Crystal  Space group  Method  Result
Ga2Te3  I41md  r²SCAN+rVV10  11 component of the elastic stiffness tensor in Voigt notation 56.2 GPa; 12 component of the elastic stiffness tensor in Voigt notation 12.2 GPa; 13 component of the elastic stiffness tensor in Voigt notation 7.9 GPa; 33 component of the elastic stiffness tensor in Voigt notation 33.8 GPa; 44 component of the elastic stiffness tensor in Voigt notation 16.0 GPa; 66 component of the elastic stiffness tensor in Voigt notation 4.8 GPa
Mg2Ir2B  Immm  r2SCAN meta-GGA  mean imaginary part of the interband dielectric function from 800 to 2500 nm 13